| Formula | Space group | Theory | Remark | Total spin moment [μB/formula unit] |
|---|---|---|---|---|
| NiSe4 | P2/m | r²SCAN+rVV10 | the magnetic order is undecided | 0.00 |